Computed values

With DFT-PBEsol, we obtain for a dilute Bi solute in YHfN2 (space group #166) a solution enthalpy ΔH_sol of bismuth of 3.66 eV, a solution enthalpy ΔH_sol of Bi at the solid solubility limit of 3.66 eV and a Bi impurity relaxation volume Ω_rel of 4.8 Å³.